Simulation summary

P1 Sc1 [P-6m2, No. 187] by RPA@r2SCAN -> E − E(NiAs-type) 237.3 meV atom⁻¹